triclinic MgMoO₄·H₂O [P1̄, no. 2], Mn_Mg defect | r2SCAN with HSE06 band edges | number of unpaired electrons (q = +2) 3 | number of unpaired electrons (q = +1) 4 | number of unpaired electrons (q = 0) 5
triclinic Hf₇ZrO₁₆ [P1̄, no. 2], Al_Hf defect, lattice site 2i, frac. coords [0.33, 0.09, 0.97] | DFT-HSE06 | acceptor ionization energy (0/1-) 0.81 eV | acceptor level (0/1-) below E_c 4.77 eV
tetragonal MgTi₄Co₅ [P4/mmm, no. 123] | DFT-r2SCAN | formation energy from the elements -0.32 eV per atom
palmierite-type Sr₃V₂O₈ | PBE0 | net spin moment 0.00 Bohr magnetons per atom
triclinic MgFe₂NbO₆ [P1, no. 1] | r2SCAN+U | magnitude of C_Q(Nb) 44.0 MHz | highest Nb NQR frequency 7.32 MHz
rhombohedral Ba₂Ca(BO₃)₂ [R3̄m, no. 166] | DFT-r2SCAN | principal EFG component V_zz at the Ba site 18.0 ×10²¹ V/m² | electric field gradient asymmetry η at the barium nucleus 0.00 | magnitude of C_Q(Ba) 103 MHz | highest Ba NQR frequency 51.4 MHz | principal EFG component V_zz at the Ca site -1.26 ×10²¹ V/m² | electric field gradient asymmetry η at the calcium nucleus 0.00
NiCo2O4 [Imma] | r2SCAN+U | principal EFG component V_zz at the Ni site 6.35 ×10²¹ V/m² | electric field gradient asymmetry η at the nickel nucleus 0.62 | magnitude of C_Q(Ni) 24.9 MHz | highest Ni NQR frequency 13.2 MHz
monoclinic Pt₈Zn₂Ge [C2/m, no. 12] | DFT-r2SCAN | Pt 5d orbital occupancy per atom 9.1 | centre of gravity of the occupied Pt 5d states with respect to the Fermi energy -3.32 eV | Zn 3d orbital occupancy per atom 10 | centre of gravity of the occupied Zn 3d states with respect to the Fermi energy -7.24 eV | Ge 4s orbital occupancy per atom 1.5 | centre of gravity of the occupied Ge 4s states with respect to the Fermi energy -9.70 eV
tetragonal Hf₂Pd₉Ga [P4/mmm, no. 123] | DFT-r2SCAN | absorption cross section per unit volume of a small sphere in water from 400 to 700 nm 8.8 μm²/μm³ | absorption cross section per unit volume of a small sphere in water from 700 to 1350 nm 2.6 μm²/μm³
tetragonal PbSe₂ [I4/mcm, no. 140], (101) slab, terminated by a half layer of Pb over Se | r2SCAN+rVV10 | tensile surface stress τ averaged over in-plane directions 0.2 N/m
orthorhombic Mg₃MnN₄ [Pmn2₁, no. 31], T = 600 K | DFT-r2SCAN | phonon frequency below which 50% of the heat is carried 97 cm-1 | phonon frequency below which 90% of the heat is carried 238 cm-1
monoclinic Ge₃As₂P [C2/m, no. 12], nanosheet, layer count 1 | r2SCAN+D3(BJ) | orientationally averaged effective hole mass (harmonic average) 1.327 m_e
LaPd2ZnAl [I-4m2] | DFT-r2SCAN | Zn 3d orbital occupancy per atom 10 | centre of gravity of the occupied Zn 3d states with respect to the Fermi energy -7.45 eV | Al 3p orbital occupancy per atom 2.3 | centre of gravity of the occupied Al 3p states with respect to the Fermi energy -3.09 eV
tetragonal La₄Cu₆ZnCdSn₈ [I4̄2m, no. 121] | DFT-PBEsol | spectral reflectance at 589 nm 57.22 % | refractive index at 589 nm 3.236 | k at 589 nm 3.509 | refractive index at 193 nm 0.995 | k at 193 nm 2.314
orthorhombic WTiSe₄ [Cmmm, no. 65] | GFN1-xTB (tight binding) (remark: without LO-TO splitting) | highest Γ-point phonon frequency 262 cm-1
orthorhombic BaHg₂ [Imma, no. 74], Au_Hg defect, site fraction 1/16 | DFT-HSE06 | electronic DOS in a window of about ±0.4 eV centered on the Fermi energy 0.641 states/eV per atom